Computed values

Ca$_{2}$Mg$_{3}$Pt$_{2}$ (C2/m) by DFT-r2SCAN -> absorptive part of the interband relative permittivity at 3 eV 6.1, absorptive part of the interband relative permittivity at 5 eV 4.1
YRh$_{2}$Ir (R$\bar{3}$m) by DFT-r2SCAN -> absorptive part of the interband relative permittivity at 3 eV 18, absorptive part of the interband relative permittivity at 5 eV 7.7
Ca4AgZn (P4/mmm) by DFT-r2SCAN -> absorptive part of the interband relative permittivity at 3 eV 3.0, absorptive part of the interband relative permittivity at 5 eV 3.2
La$_{2}$NSe (R3m) by DFT-r2SCAN -> absorptive part of the interband relative permittivity at 3 eV 3.3, absorptive part of the interband relative permittivity at 5 eV 8.7
ordered Hf$_{0.9375}$Zr$_{0.0625}$ (P$\bar{6}$m2) by DFT-r2SCAN -> absorptive part of the interband relative permittivity at 0.5 eV 8.3, absorptive part of the interband relative permittivity at 0.75 eV 30, absorptive part of the interband relative permittivity at 1 eV 46, absorptive part of the interband relative permittivity at 1.25 eV 29, absorptive part of the interband relative permittivity at 1.5 eV 24, absorptive part of the interband relative permittivity at 2 eV 27
ZrP2 (I4/mcm) by DFT-r2SCAN -> absorptive part of the interband relative permittivity at 3 eV 17, absorptive part of the interband relative permittivity at 5 eV 16
La6InSe5 (C2/m) by r²SCAN+rVV10 -> absorptive part of the interband relative permittivity at 3 eV 3.7, absorptive part of the interband relative permittivity at 5 eV 6.4
Mg$_{2}$In (Immm) by DFT-r2SCAN -> absorptive part of the interband relative permittivity at 0.5 eV 55, absorptive part of the interband relative permittivity at 0.75 eV 40, absorptive part of the interband relative permittivity at 1 eV 60, absorptive part of the interband relative permittivity at 1.25 eV 33, absorptive part of the interband relative permittivity at 1.5 eV 38, absorptive part of the interband relative permittivity at 2 eV 24
PtSb (P2$_{1}$/m) by DFT-r2SCAN -> absorptive part of the interband relative permittivity at 3 eV 15, absorptive part of the interband relative permittivity at 5 eV 9.3
ordered PtGe$_{0.5}$Si$_{0.5}$ (P2$_{1}$/m) by DFT-r2SCAN -> absorptive part of the interband relative permittivity at 0.5 eV 47, absorptive part of the interband relative permittivity at 0.75 eV 22, absorptive part of the interband relative permittivity at 1 eV 18, absorptive part of the interband relative permittivity at 1.25 eV 15, absorptive part of the interband relative permittivity at 1.5 eV 13, absorptive part of the interband relative permittivity at 2 eV 15
Li$_{2}$BaCu$_{2}$P$_{2}$ (R$\bar{3}$m) by DFT-r2SCAN -> absorptive part of the interband relative permittivity at 0.5 eV 1.9, absorptive part of the interband relative permittivity at 0.75 eV 0.14, absorptive part of the interband relative permittivity at 1 eV 0.13, absorptive part of the interband relative permittivity at 1.25 eV 2.7, absorptive part of the interband relative permittivity at 1.5 eV 6.6, absorptive part of the interband relative permittivity at 2 eV 7.4
Sr$_{3}$Pd$_{2}$Ag$_{7}$ (R$\bar{3}$m) by DFT-r2SCAN -> absorptive part of the interband relative permittivity at 3 eV 6.1, absorptive part of the interband relative permittivity at 5 eV 3.2
YCo$_{2}$Si$_{4}$ (Pnma) by DFT-r2SCAN -> absorptive part of the interband relative permittivity at 0.5 eV 31, absorptive part of the interband relative permittivity at 0.75 eV 25, absorptive part of the interband relative permittivity at 1 eV 17, absorptive part of the interband relative permittivity at 1.25 eV 14, absorptive part of the interband relative permittivity at 1.5 eV 15, absorptive part of the interband relative permittivity at 2 eV 20
Mg$_{2}$ZrIn (P4/mmm) by DFT-r2SCAN -> absorptive part of the interband relative permittivity at 0.5 eV 29, absorptive part of the interband relative permittivity at 0.75 eV 23, absorptive part of the interband relative permittivity at 1 eV 22, absorptive part of the interband relative permittivity at 1.25 eV 24, absorptive part of the interband relative permittivity at 1.5 eV 21, absorptive part of the interband relative permittivity at 2 eV 15
Ca$_{4}$Pt$_{2}$Cu (R$\bar{3}$m) by DFT-r2SCAN -> absorptive part of the interband relative permittivity at 0.5 eV 40, absorptive part of the interband relative permittivity at 0.75 eV 46, absorptive part of the interband relative permittivity at 1 eV 38, absorptive part of the interband relative permittivity at 1.25 eV 23, absorptive part of the interband relative permittivity at 1.5 eV 15, absorptive part of the interband relative permittivity at 2 eV 17
Mg5Sn3 (Cmmm) by DFT-r2SCAN -> absorptive part of the interband relative permittivity at 3 eV 16, absorptive part of the interband relative permittivity at 5 eV 2.8
Mg$_{2}$Pd$_{3}$Sn (Cmmm) by DFT-r2SCAN -> absorptive part of the interband relative permittivity at 0.5 eV 69, absorptive part of the interband relative permittivity at 0.75 eV 40, absorptive part of the interband relative permittivity at 1 eV 17, absorptive part of the interband relative permittivity at 1.25 eV 9.4, absorptive part of the interband relative permittivity at 1.5 eV 5.9, absorptive part of the interband relative permittivity at 2 eV 5.9
Ba$_{2}$GaGe$_{3}$ (Fmmm) by DFT-r2SCAN -> absorptive part of the interband relative permittivity at 0.5 eV 35, absorptive part of the interband relative permittivity at 0.75 eV 28, absorptive part of the interband relative permittivity at 1 eV 26, absorptive part of the interband relative permittivity at 1.25 eV 14, absorptive part of the interband relative permittivity at 1.5 eV 8.6, absorptive part of the interband relative permittivity at 2 eV 11
Pd2AcSr (Amm2, orthorhombic) by DFT-r2SCAN -> absorptive part of the interband relative permittivity at 0.5 eV 44, absorptive part of the interband relative permittivity at 0.75 eV 19, absorptive part of the interband relative permittivity at 1 eV 14, absorptive part of the interband relative permittivity at 1.25 eV 18, absorptive part of the interband relative permittivity at 1.5 eV 16, absorptive part of the interband relative permittivity at 2 eV 11
Sc$_{4}$RhZn$_{2}$Al (R$\bar{3}$m) by DFT-r2SCAN -> absorptive part of the interband relative permittivity at 3 eV 12, absorptive part of the interband relative permittivity at 5 eV 8.1
Rh2ZrSb (P63/mmc) by DFT-r2SCAN -> absorptive part of the interband relative permittivity at 0.5 eV 27, absorptive part of the interband relative permittivity at 0.75 eV 10, absorptive part of the interband relative permittivity at 1 eV 19, absorptive part of the interband relative permittivity at 1.25 eV 26, absorptive part of the interband relative permittivity at 1.5 eV 22, absorptive part of the interband relative permittivity at 2 eV 12
SrW$_{6}$S$_{8}$ (R$\bar{3}$) by DFT-r2SCAN -> absorptive part of the interband relative permittivity at 0.5 eV 13, absorptive part of the interband relative permittivity at 0.75 eV 6.6, absorptive part of the interband relative permittivity at 1 eV 4.0, absorptive part of the interband relative permittivity at 1.25 eV 2.8, absorptive part of the interband relative permittivity at 1.5 eV 1.7, absorptive part of the interband relative permittivity at 2 eV 2.3
Sc$_{3}$RhZn$_{8}$ (R3m) by DFT-r2SCAN -> absorptive part of the interband relative permittivity at 0.5 eV 83, absorptive part of the interband relative permittivity at 0.75 eV 56, absorptive part of the interband relative permittivity at 1 eV 36, absorptive part of the interband relative permittivity at 1.25 eV 36, absorptive part of the interband relative permittivity at 1.5 eV 25, absorptive part of the interband relative permittivity at 2 eV 20
LaPdSb$_{3}$ (Pbcm) by r²SCAN+rVV10 -> absorptive part of the interband relative permittivity at 0.5 eV 79, absorptive part of the interband relative permittivity at 0.75 eV 44, absorptive part of the interband relative permittivity at 1 eV 34, absorptive part of the interband relative permittivity at 1.25 eV 27, absorptive part of the interband relative permittivity at 1.5 eV 23, absorptive part of the interband relative permittivity at 2 eV 17